DD-RSH-CAM predicts that antisite Se on the Ga sublattice in Ga₂GeSe in I-42d has an ε(+/0) − E_v of 0.21 eV, an E_c − ε(+/0) of 1.12 eV, an ε(0/−) − E_v of 0.58 eV and an E_c − ε(0/−) of 0.76 eV.